Simulation summary

r2SCAN+DMFT at 600 K with no U on the anions run on Ni2N (space group P4/mmm) finished: weight of the conductivity under 0.5 eV by DMFT, as a share of the bands' = 84 %, daylight transmittance of a metal's 10 nm film by DMFT = 32 %, solar absorptance of a flat surface by DMFT = 39.8 %, absorption coefficient at 5000 nm by DMFT = 41.8 per μm, reflectance at 5000 nm by DMFT = 94 %, paramagnet's gap in DMFT's optics = 0.0 eV